1. CsNdO2 in P63/mmc, free carriers (electrons): HSE06 hybrid DFT highest power factor over relaxation time (300 K) 11 ×10¹⁰ W/(m K² s), highest power factor over relaxation time (600 K) 32 ×10¹⁰ W/(m K² s), highest power factor over relaxation time (900 K) 56 ×10¹⁰ W/(m K² s)
2. NaLiS in P4/nmm, at T = 600 K: r2SCAN meta-GGA lattice thermal conductivity (a) 2.1 W/(m K), lattice thermal conductivity (b) 2.1 W/(m K), lattice thermal conductivity (c) 1.7 W/(m K)
3. Y2InGa3 in Fmmm: r2SCAN meta-GGA mean interband ε2 from 800 to 2500 nm 11
4. AlRuF6 in R-3: HSE06 hybrid DFT calculated least direct gap 2.87 eV
5. SrSm2Al2O7 in I4/mmm: r2SCAN meta-GGA (remark: 4f levels left out) energy above hull 0.0 meV/atom, density 6.71 g/cm³
6. Y3ZrBi5 in P63/mcm: r2SCAN+rVV10 field gradient Vzz (Y) 1.79 ×10²¹ V/m², field gradient's asymmetry (Y) 0.89, field gradient Vzz (Zr) -7.43 ×10²¹ V/m², field gradient's asymmetry (Zr) 0.00, quadrupole coupling size (Zr) 31.6 MHz, highest NQR line (Zr) 9.48 MHz
7. Ba2MgSi2O7 in P-421m, N on O's site, site 2c at 0 0.5 0.86: r2SCAN with HSE06 band edges zero phonon line (electron capture at charge 0) 3.64 eV, relaxation energy (electron capture at charge 0) 1.10 eV, mean phonon energy (electron capture at charge 0) 81 meV, lower bound on the Huang Rhys factor (electron capture at charge 0) 13.6, classical barrier to nonradiative capture (electron capture at charge 0) 1.46 eV, emission peak if radiative (electron capture at charge 0) 2.54 eV
8. ScNiRuGa in F-43m: r2SCAN meta-GGA volume 14.1 Å³ per atom